DFT results

Calculations on a-Hf17.3Al9.8Ta6.8O66.2 with r²SCAN+rVV10 (remark: a learned potential made the glass) yield an optical relative permittivity ε_opt of 3.88 and a static relative permittivity of 14.8.

Calculations on K2ZnO2 (potassium zinc oxide) (I4/mmm) with DFT-PBEsol yield an elastic constant C33 of 99.17 GPa, an elastic constant C44 of 10.05 GPa, a polycrystalline Poisson's ratio ν (Hill average) of 0.303, a polycrystalline P-wave velocity of 4.301 km s⁻¹, a transverse sound velocity vt of the polycrystalline aggregate of 2.284 km s⁻¹ and a Debye temperature (elastic) of 282.1 K.

Calculations on InScO3 (indium scandium oxide) (Imma) (with the lattice vectors of YScO3) with DFT-PBEsol (remark: without LO-TO splitting) yield a top zone-centre optical mode of 652 cm-1.

Calculations on Na3Au2InO4 (I222) with DFT-r2SCAN yield a bulk modulus B of 40 GPa.

Calculations on the Sb 3d5/2 core level of orthorhombic Sb2Se3 (Pnma) with DFT-HSE06 yield a binding energy relative to the valence band maximum of 525.78 eV.

Calculations on the (10-10) face of Li2BaMg2Si2 (lithium barium magnesium silicide) (R-3m) (t_film = 3.9 Å) with BLYP yield a DOS near EF (about ±0.2 eV) of 0.267 states/eV per atom.

Calculations on holes in SrGa2Te4 (Cccm) with HSE06 + SOC yield a Seebeck coefficient α for a doping density of 1e+18/cm³ at 300 K of 442 μV K⁻¹, a Seebeck coefficient α for a doping density of 1e+19/cm³ at 300 K of 252 μV K⁻¹, a Seebeck coefficient α for a doping density of 1e+20/cm³ at 300 K of 104 μV K⁻¹ and a Seebeck coefficient α for a doping density of 1e+21/cm³ at 300 K of 43 μV K⁻¹.

Calculations on Na5TlSn3 intermetallic (P21/c) with DFT-r2SCAN yield a mean atomic volume of 30.2 Å3/atom.

Calculations on Y3Co11B4 (yttrium cobalt boride) (P6/mmm) with DFT-r2SCAN yield an average atomic basin volume of yttrium from Bader analysis of 13.7 Å³, an average atomic basin volume of cobalt from Bader analysis of 12.5 Å³ and an average atomic basin volume of boron from Bader analysis of 8.5 Å³.

Calculations on p-type carriers in PrPt3B (praseodymium platinum boride) (P4mm) with r²SCAN + SOC (remark: The undoped crystal's own electrons and holes change the coefficient by 10 μV/K or more up to 10²¹ per cm³ at 300 K, up to 10²¹ at 600 K and up to 10²¹ at 900 K, and the second set's often at heavier doping and lower temperature too. Those values, of which some even have their sign reversed, hang on the overlap, and on giving electrons and holes the same relaxation time. r2SCAN can close a real gap. In the DFT code and without spin-orbit coupling, HSE06 gives these bands no gap) yield a Seebeck coefficient α for a doping density of 1e+18/cm³ at 300 K of -2 μV K⁻¹, a Seebeck coefficient α for a doping density of 1e+19/cm³ at 300 K of -2 μV K⁻¹, a Seebeck coefficient α for a doping density of 1e+20/cm³ at 300 K of -2 μV K⁻¹ and a Seebeck coefficient α for a doping density of 1e+21/cm³ at 300 K of 0 μV K⁻¹.

With DFT-r2SCAN, we obtain for AgScS2 (silver scandium sulfide) (P-3m1) an E_form of -1.42 eV/atom.

With r²SCAN with HSE06 band edges, we obtain for Tl on the Pb site in Pb5O4(SO4) (P21/c) (4e Wyckoff site, (x, y, z) = (0.38, 0.06, 0.62)) an acceptor ionization energy (-1/0) of 1.05 eV and a (-1/0) thermodynamic transition level below the conduction band edge of 2.40 eV.

With DFT-r2SCAN, we obtain for Mg4RhPt2Au (R-3m) (remark: elastically unstable) a stiffness coefficient c11 of 184 GPa, a stiffness coefficient c12 of 112 GPa, a stiffness coefficient c13 of 68.5 GPa, a stiffness coefficient c33 of 227 GPa, a stiffness coefficient c44 of -4.8 GPa and a stiffness coefficient c14 of -58.7 GPa.

Calculations on F on the O site in SrC2O2N2 (R3c) (at (0.17, 0.42, 0.54) on the 18b Wyckoff position) with r²SCAN with HSE06 band edges (remark: further charges may be stable) yield a (-1/+1) thermodynamic transition level above the valence band edge of 3.06 eV and a (-1/+1) thermodynamic transition level below the conduction band edge of 2.32 eV.

With r²SCAN shifted to the HSE06 gap, we obtain for YbYS3 (ytterbium yttrium sulfide) (Cmcm) a zero-frequency electronic refractive index of 2.94, a high-frequency relative permittivity of 8.62, a refractive index at 589 nm of 1.78, a long-wavelength Δn of 0.209, a Δn at 589 nm of 1.031 and an energy at which direct absorption first reaches 1 per micrometre of 1.70 eV.

Calculations on SrMg4Au5 intermetallic (P4/mmm) with DFT-r2SCAN yield a mean interband ε″ (800–2500 nm) of 35.

Calculations on the ordered In0.25Ga0.75N(010) surface (Cm) (InGa3N4-terminated, with InGa3N4 beneath) with DFT-r2SCAN yield a vertical relaxation of surface indium (negative towards the centre of the slab) of 0.06 Å.

Calculations on YPdAlSi2 (yttrium palladium aluminum silicide) (I-4m2) with SevenNet-0 (machine-learned potential) yield a frequency of the lowest Γ-point optical mode (negative values denote imaginary frequencies) of -60.10 cm-1.

Calculations on K2Ca2IrO6 (potassium calcium iridium oxide) (C2/m) with DFT-r2SCAN yield an energy above the convex hull of 7 meV atom⁻¹, an atomization energy per atom of 4.72 eV/atom, a crystal density of 4.24 g/cm^3 and a DFT+SOC formation energy of -2.000 eV/atom.

Calculations on rock-salt MgSe (Fm-3m) with DFT-r2SCAN yield a crystal density of 4.186 g/cm^3, a mean nearest-neighbour distance of 2.736 Å, a cell length a of 5.472 Å and a d_min(Mg–any atom) of 2.736 Å. Experiment gives it a density of 4.21 g/cm³ (rock salt) and a = 5.45 Å (rock-salt, 298 K).

With r²SCAN+U, we obtain for delafossite CuFeO2 an oxygen electric field gradient (Vzz) of 3.05 ×10²¹ V/m², an EFG asymmetry parameter η at the O site of 0.02, a magnitude of the O quadrupole coupling constant of 1.89 MHz and a highest pure quadrupole resonance frequency of oxygen of 0.566 MHz.

With Eliashberg theory (on r²SCAN's linear response, with PBEsol's spin-orbit correction), we obtain for In2SnTe3 (P-3m1) (spin-orbit: if heavy) an intrinsic coherence length ξ0 (r²SCAN, SOC-corrected where applicable) of 97 nm, a spread of the SC gap Δ(k) over the FS (r2SCAN, incl. any SOC correction) of 22 % and a r2SCAN λ⟨ω²⟩ with spin-orbit correction where applied of 73 meV².

Calculations on the (001) surface of NaPr2IrO6 (P21/c) (ending in 1.5 O (out of 2 O) over NaIr and, on the other side, ending in 0.5 O (out of 2 O) over PrO, PrO, 2 O, NaIr, 2 O, PrO, PrO, 2 O and NaIr) with DFT-r2SCAN yield a mean surface energy γ of 1.48 J m⁻², an ESS − EV (filled surface states) of 0.16 eV and a mean surface stress (fxx + fyy)/2 (tension positive) of 0.0 N/m.

With r²SCAN+rVV10, we obtain for a Fm-3m TiN(100)/Pm-3m VIr3(100) stack a work of separation W_sep of 3.20 J m⁻², a minimum interfacial distance of 2.03 Å and a contact potential difference Φ(TiN) − Φ(VIr3) of -2.43 eV.

Calculations on CsSm2CuS4 (cesium samarium copper sulfide) (Cmcm) with r²SCAN+rVV10 yield a hole effective mass along the a axis of 1.1 mₑ, a m*h,∥c of 3.6 mₑ and a hole eff. mass (b direction) of 8.3 mₑ.

Calculations on LiOH·H2O (C2/m) with r²SCAN+rVV10 yield a theoretical minimum direct band gap of 5.65 eV.

With r²SCAN+rVV10, we obtain for a Fm-3m Ni(111)/P63/mmc WS2(0001) stack a minimum interfacial distance of 2.13 Å and an interfacial dipole energy of 0.383 eV.

With DFT-r2SCAN, we obtain for SrRh2SnSb (strontium rhodium tin antimonide) (P4/nmm) an interband imaginary permittivity ε″ at 0.5 eV of 41, an interband imaginary permittivity ε″ at 0.75 eV of 41, an interband imaginary permittivity ε″ at 1 eV of 39, an interband imaginary permittivity ε″ at 1.25 eV of 27, an interband imaginary permittivity ε″ at 1.5 eV of 21 and an interband imaginary permittivity ε″ at 2 eV of 11.

With r²SCAN + SOC, we obtain for NbO2 (niobium oxide) (P21/c) (remark: The undoped crystal's own electrons and holes change the coefficient by 10 μV/K or more up to 10¹⁹ per cm³ at 600 K and up to 10²⁰ at 900 K, and the second set's often at heavier doping and lower temperature too. Those values, of which some even have their sign reversed, hang on the gap, and on giving electrons and holes the same relaxation time. r2SCAN usually makes a gap too narrow. HSE06 gives these bands a gap of 1.16 eV) an intrinsic conductivity per relaxation time σ/τ at 300 K along the least conductive axis of 0.0012 ×10¹⁸ per Ω m s, an intrinsic conductivity per relaxation time σ/τ at 600 K along the least conductive axis of 0.17 ×10¹⁸ per Ω m s and an intrinsic conductivity per relaxation time σ/τ at 900 K along the least conductive axis of 1.2 ×10¹⁸ per Ω m s.

Calculations on K3Ba3NbO7 (R3) with DFT-HSE06 yield a theoretical band gap of 4.69 eV.

With HSE06 + SOC, we obtain for NaMgSb (sodium magnesium antimonide) (P4/nmm) an intrinsic Seebeck coefficient at 900 K with DOS scattering of -180 μV K⁻¹.

Calculations on Cs3HIF (P21/m) with r²SCAN+rVV10 shifted to the HSE06 gap yield a zero-frequency electronic refractive index of 1.68, a high-frequency relative permittivity of 2.82, a refractive index at 589 nm of 1.72, a long-wavelength Δn of 0.005, a Δn at 589 nm of 0.009 and an Abbe number of 25.